{"compound": "YZnNpO6", "space_group": "P-31c", "method": "r²SCAN", "field gradient Vzz (Y) [×10²¹ V/m²]": -1.84, "field gradient's asymmetry (Y)": 0.00, "field gradient Vzz (Zn) [×10²¹ V/m²]": 1.50, "field gradient's asymmetry (Zn)": 0.00, "quadrupole coupling size (Zn) [MHz]": 4.43, "highest NQR line (Zn) [MHz]": 1.33}
{"compound": "Sr6In3Al", "space_group": "P21/m", "method": "r²SCAN", "field gradient Vzz (Al) [×10²¹ V/m²]": 2.01, "field gradient's asymmetry (Al)": 0.62, "quadrupole coupling size (Al) [MHz]": 7.14, "highest NQR line (Al) [MHz]": 2.01}
{"compound": "RbBiMnCl6", "space_group": "P-31c", "method": "r2SCAN+U+rVV10", "field gradient Vzz (Rb) [×10²¹ V/m²]": -1.26, "field gradient's asymmetry (Rb)": 0.00, "quadrupole coupling size (Rb) [MHz]": 4.06, "highest NQR line (Rb) [MHz]": 2.03, "field gradient Vzz (Bi) [×10²¹ V/m²]": 1.99, "field gradient's asymmetry (Bi)": 0.00}
{"compound": "LiLaGeO4", "space_group": "Pbcn", "method": "r²SCAN", "field gradient Vzz (Li) [×10²¹ V/m²]": 0.27, "field gradient's asymmetry (Li)": 0.46, "quadrupole coupling size (Li) [MHz]": 0.259, "highest NQR line (Li) [MHz]": 0.134, "field gradient Vzz (La) [×10²¹ V/m²]": 7.84, "field gradient's asymmetry (La)": 0.14}